We ran hybrid DFT (HSE06) on Zn2GaO2N (space group Cmc21, no. 36) and found that its cell volume per atom is 11.8 Å3/atom.
When YNiGe2 (space group Cmcm, no. 63) is calculated with hybrid DFT (HSE06), the DOS near EF (about ±0.2 eV) is 0.309 states/eV per atom.